Within r²SCAN, VMo5B4 (P4/m) is found to have an imaginary part of the dielectric constant due to interband transitions at 3 eV of 19 and an imaginary part of the dielectric constant due to interband transitions at 5 eV of 14.
DySnGe (Cmcm) was studied in r²SCAN, where its imaginary part of the dielectric constant due to interband transitions at 0.5 eV equals 57, its imaginary part of the dielectric constant due to interband transitions at 0.75 eV equals 38, its imaginary part of the dielectric constant due to interband transitions at 1 eV equals 23, its imaginary part of the dielectric constant due to interband transitions at 1.25 eV equals 21, its imaginary part of the dielectric constant due to interband transitions at 1.5 eV equals 20 and its imaginary part of the dielectric constant due to interband transitions at 2 eV equals 17.
YZr6Sn4 (R-3m, no. 166) was studied in r²SCAN, where its imaginary part of the dielectric constant due to interband transitions at 0.5 eV equals 84, its imaginary part of the dielectric constant due to interband transitions at 0.75 eV equals 53, its imaginary part of the dielectric constant due to interband transitions at 1 eV equals 27, its imaginary part of the dielectric constant due to interband transitions at 1.25 eV equals 20, its imaginary part of the dielectric constant due to interband transitions at 1.5 eV equals 16 and its imaginary part of the dielectric constant due to interband transitions at 2 eV equals 16.
Within r²SCAN, Mg6Pd2Cu (P-3m1, no. 164) is found to have an imaginary part of the dielectric constant due to interband transitions at 0.5 eV of 66, an imaginary part of the dielectric constant due to interband transitions at 0.75 eV of 23, an imaginary part of the dielectric constant due to interband transitions at 1 eV of 16, an imaginary part of the dielectric constant due to interband transitions at 1.25 eV of 11, an imaginary part of the dielectric constant due to interband transitions at 1.5 eV of 8.9 and an imaginary part of the dielectric constant due to interband transitions at 2 eV of 15.
Within r²SCAN, Cu6TiGeSe8 (F-43m, no. 216) is found to have an imaginary part of the dielectric constant due to interband transitions at 0.5 eV of 22, an imaginary part of the dielectric constant due to interband transitions at 0.75 eV of 13, an imaginary part of the dielectric constant due to interband transitions at 1 eV of 3.5, an imaginary part of the dielectric constant due to interband transitions at 1.25 eV of 3.2, an imaginary part of the dielectric constant due to interband transitions at 1.5 eV of 6.0 and an imaginary part of the dielectric constant due to interband transitions at 2 eV of 5.8.
Mg4AgIn2 (Cmmm, no. 65) was studied in r²SCAN, where its imaginary part of the dielectric constant due to interband transitions at 0.5 eV equals 99, its imaginary part of the dielectric constant due to interband transitions at 0.75 eV equals 68, its imaginary part of the dielectric constant due to interband transitions at 1 eV equals 34, its imaginary part of the dielectric constant due to interband transitions at 1.25 eV equals 28, its imaginary part of the dielectric constant due to interband transitions at 1.5 eV equals 25 and its imaginary part of the dielectric constant due to interband transitions at 2 eV equals 21.
Zr2PdSi2 (C2/m, no. 12) was studied in r²SCAN, where its imaginary part of the dielectric constant due to interband transitions at 3 eV equals 13 and its imaginary part of the dielectric constant due to interband transitions at 5 eV equals 10.
Sr2CaMg2 (P4/mbm) was studied in r²SCAN, where its imaginary part of the dielectric constant due to interband transitions at 0.5 eV equals 79, its imaginary part of the dielectric constant due to interband transitions at 0.75 eV equals 32, its imaginary part of the dielectric constant due to interband transitions at 1 eV equals 21, its imaginary part of the dielectric constant due to interband transitions at 1.25 eV equals 11, its imaginary part of the dielectric constant due to interband transitions at 1.5 eV equals 6.7 and its imaginary part of the dielectric constant due to interband transitions at 2 eV equals 3.0.
Ba2Cu3GaSn4 (P-4m2, no. 115) was studied in r²SCAN, where its imaginary part of the dielectric constant due to interband transitions at 0.5 eV equals 71, its imaginary part of the dielectric constant due to interband transitions at 0.75 eV equals 31, its imaginary part of the dielectric constant due to interband transitions at 1 eV equals 18, its imaginary part of the dielectric constant due to interband transitions at 1.25 eV equals 13, its imaginary part of the dielectric constant due to interband transitions at 1.5 eV equals 14 and its imaginary part of the dielectric constant due to interband transitions at 2 eV equals 15.
Within r²SCAN, Sr3Zn4Ga2 (C2/m, no. 12) is found to have an imaginary part of the dielectric constant due to interband transitions at 0.5 eV of 84, an imaginary part of the dielectric constant due to interband transitions at 0.75 eV of 51, an imaginary part of the dielectric constant due to interband transitions at 1 eV of 30, an imaginary part of the dielectric constant due to interband transitions at 1.25 eV of 25, an imaginary part of the dielectric constant due to interband transitions at 1.5 eV of 17 and an imaginary part of the dielectric constant due to interband transitions at 2 eV of 7.5.
Within r²SCAN, Ti3TaC (C2/m, no. 12) is found to have an imaginary part of the dielectric constant due to interband transitions at 0.5 eV of 65, an imaginary part of the dielectric constant due to interband transitions at 0.75 eV of 48, an imaginary part of the dielectric constant due to interband transitions at 1 eV of 37, an imaginary part of the dielectric constant due to interband transitions at 1.25 eV of 30, an imaginary part of the dielectric constant due to interband transitions at 1.5 eV of 24 and an imaginary part of the dielectric constant due to interband transitions at 2 eV of 19.
Sc3Mg3Pt2Au (P-62m, no. 189) was studied in r²SCAN, where its imaginary part of the dielectric constant due to interband transitions at 0.5 eV equals 92, its imaginary part of the dielectric constant due to interband transitions at 0.75 eV equals 58, its imaginary part of the dielectric constant due to interband transitions at 1 eV equals 35, its imaginary part of the dielectric constant due to interband transitions at 1.25 eV equals 25, its imaginary part of the dielectric constant due to interband transitions at 1.5 eV equals 21 and its imaginary part of the dielectric constant due to interband transitions at 2 eV equals 20.